{"compound": "NpAc2K3Te6", "space_group": "C2/m, monoclinic", "method": "r²SCAN+rVV10", "formation energy [eV/atom]": -1.65}
{"compound": "BaCo3P4O14", "space_group": "P21/c, monoclinic", "method": "r²SCAN+U", "mean Bader charge (Ba) [e]": 1.71, "mean Bader charge (Co) [e]": 1.49, "mean Bader charge (P) [e]": 3.87, "mean Bader charge (O) [e]": -1.55}
{"compound": "Mg2Ba2P3", "space_group": "C2/m, monoclinic", "system": "p-type carriers", "method": "HSE06 + spin-orbit coupling", "Seebeck coefficient at 600 K (doping 1e+18 per cm³) [μV/K]": 596, "Seebeck coefficient at 600 K (doping 1e+19 per cm³) [μV/K]": 398, "Seebeck coefficient at 600 K (doping 1e+20 per cm³) [μV/K]": 203, "Seebeck coefficient at 600 K (doping 1e+21 per cm³) [μV/K]": 24}
{"compound": "PtSi", "space_group": "Cmcm, orthorhombic", "method": "r2SCAN", "remark": "metallic, and in good metals electrons carry most of the heat", "electronic thermal conductivity by Wiedemann Franz at 300 K [W/(m K)]": 28, "bulk over shear modulus": 3.57, "longitudinal sound speed [km/s]": 4.05, "transverse sound speed [km/s]": 1.83, "mean sound speed [km/s]": 2.06, "Debye temperature [K]": 243, "minimum lattice thermal conductivity [W/(m K)]": 0.67}
{"compound": "Ti3Sc2O9", "space_group": "Cmcm, orthorhombic", "method": "r2SCAN", "density [g/cm³]": 3.71, "cohesive energy [eV/atom]": 6.90}
{"compound": "C16H20Cl2CuN4O10", "space_group": "P-1", "method": "r²SCAN+rVV10", "electron mass (at 3° from b) [m_e]": 25}
{"compound": "Zn8Cu6Ge", "space_group": "R-3, rhombohedral", "method": "r2SCAN", "resistivity times mean free path along worst axis [×10⁻¹⁶ Ω m²]": 15.5}
{"compound": "PbCaRb2F6", "space_group": "Fm-3m, cubic", "method": "r2SCAN", "electrons per atom (filled shells, F 2p)": 5.7, "band centre from the valence band top (filled shells, F 2p) [eV]": -2.72}
{"compound": "AuCoF6", "space_group": "P-1, triclinic", "method": "r²SCAN+U+rVV10", "gap slope with pressure [meV/GPa]": -32.0, "computed gap slope with log volume [eV]": 0.98, "computed least direct gap slope with log volume [eV]": 0.84, "log moment slope with log volume": 0.02, "hydrostatic bulk modulus [GPa]": 30.7}
{"compound": "Sm2GeB2O8", "space_group": "Pbcn", "method": "r2SCAN", "remark": "4f levels left out", "energy above hull [meV/atom]": 0.0, "density [g/cm³]": 6.13}
{"compound": "Gd2SbO2", "space_group": "I4/mmm, tetragonal", "method": "HSE06", "net magnetic moment [μB/atom]": 2.80}
{"compound": "Co3Ti2Si2", "space_group": "R3m, rhombohedral", "method": "r2SCAN", "bulk modulus [GPa]": 200}
{"compound": "Ga2S3", "space_group": "R-3m, rhombohedral", "method": "r²SCAN+D3(BJ)", "lattice constant a [Å]": 3.523, "lattice constant c [Å]": 26.21, "density [g/cm³]": 4.167, "mean distance to the nearest neighbour [Å]": 2.391, "shortest distance from Ga to its first shell of neighbours [Å]": 2.328, "longest distance from Ga to its first shell of neighbours [Å]": 2.328, "observed": "Ga2S3 (Cc): density = 3.7 g/cm³"}
{"compound": "Zn2BaSi2O7", "space_group": "Cmcm, orthorhombic", "method": "r2SCAN", "remark": "without LO-TO splitting", "highest zone-center phonon frequency [cm-1]": 1027}
{"compound": "rock-salt CaO", "system": "-1.5% strain applied along the [110] axis", "method": "r2SCAN", "lowest optical phonon at the zone centre (negative if imaginary) [cm⁻¹]": 282.8}
{"compound": "Fm-3m YSb(100) on Fm-3m K2PdCl6(100)", "method": "r²SCAN+rVV10", "shortest distance across [Å]": 2.62, "interface dipole [eV]": -0.971}
{"compound": "SnAl4Au3Y2", "space_group": "P-4m2, tetragonal", "method": "r2SCAN", "states at Fermi level with spin-orbit coupling [per eV per atom]": 0.30}
{"compound": "LaSe3", "space_group": "Cmcm, orthorhombic", "method": "r²SCAN+rVV10", "layer spacing in the crystal [Å]": 12.57, "shortest contact between layers [Å]": 4.05}
{"compound": "Na2Ga2GeS6", "space_group": "Fdd2", "method": "r2SCAN", "shear modulus [GPa]": 10, "Young's modulus [GPa]": 27}
{"compound": "MgCdPt2In2", "space_group": "P-4m2", "system": "+1% biaxial strain in the (001) plane", "method": "HSEsol", "density of states within about 0.2 eV of the Fermi level [states/eV per atom]": 0.382, "mean in-plane stress, positive in tension [GPa]": 1.000}
{"compound": "ReTl2Br6", "space_group": "Fm-3m, cubic", "method": "r²SCAN+rVV10", "energy above hull [meV/atom]": 0.0, "cohesive energy [eV/atom]": 3.12, "density [g/cm³]": 6.65, "formation energy with spin-orbit coupling [eV/atom]": -0.672}
{"compound": "AuPtSb", "space_group": "C2/m, monoclinic", "method": "r2SCAN", "colour CIELAB (L*)": 84, "colour CIELAB (a*)": 0.00, "colour CIELAB (b*)": 7, "colour CIELAB (C*)": 7}
{"compound": "Sr3AgSbO6", "space_group": "R-3c", "method": "r2SCAN", "field gradient Vzz (Ag) [×10²¹ V/m²]": -8.40, "field gradient's asymmetry (Ag)": 0.00, "field gradient Vzz (Sr) [×10²¹ V/m²]": -5.98, "field gradient's asymmetry (Sr)": 0.28, "quadrupole coupling size (Sr) [MHz]": 44.1, "highest NQR line (Sr) [MHz]": 7.31}
{"compound": "SrTlLiCl4", "space_group": "P21/m, monoclinic", "method": "r²SCAN+rVV10", "volume [Å³/atom]": 26.4}
{"compound": "C4H10Bi", "space_group": "P21/c, monoclinic", "method": "r²SCAN+rVV10", "computed band gap [eV]": 2.74}
{"compound": "Al11O15N", "space_group": "P1, triclinic", "system": "p-type carriers", "method": "HSE06 + spin-orbit coupling", "Seebeck coefficient at 900 K (doping 1e+18 per cm³) [μV/K]": 784, "Seebeck coefficient at 900 K (doping 1e+19 per cm³) [μV/K]": 585, "Seebeck coefficient at 900 K (doping 1e+20 per cm³) [μV/K]": 387, "Seebeck coefficient at 900 K (doping 1e+21 per cm³) [μV/K]": 189}
{"compound": "IrF4", "space_group": "Fdd2, orthorhombic", "system": "+1% (100) biaxial strain, out-of-plane dimension fixed", "method": "MACE-MPA-0 (machine-learned potential)", "remark": "doubtful: it relaxed to a cell whose proportions differ from the given one's by over 8%", "energy relative to the unstrained cell [meV/atom]": 0.812, "mean in-plane stress, positive in tension [GPa]": 0.907}
{"compound": "GaIrHf2", "space_group": "P21/m, monoclinic", "method": "r2SCAN", "colour CIELAB (L*)": 76, "colour CIELAB (a*)": -2, "colour CIELAB (b*)": 4, "colour CIELAB (C*)": 4}
{"compound": "L12 FeNi3", "system": "Ga incorporated on the Fe sublattice, substituted fraction x = 1/8", "method": "PBEsol+DMFT", "largest lasting moment of a d shell in the paramagnet [μB]": 2.570, "largest instantaneous moment of a d shell [μB]": 2.784}
{"compound": "Ba4P2O", "space_group": "Cmce, orthorhombic", "method": "HSE06", "computed band gap [eV]": 1.63}
{"compound": "NiAs-type BaO", "system": "(10-10) facet, t_film = 9.7 Å", "method": "rigid-ion Morse (force field)", "surface energy [J/m2]": 0.84}
{"compound": "Sr2Li3NaTe4", "space_group": "Cm, monoclinic", "method": "PBEsol", "formation energy [eV/atom]": -1.27}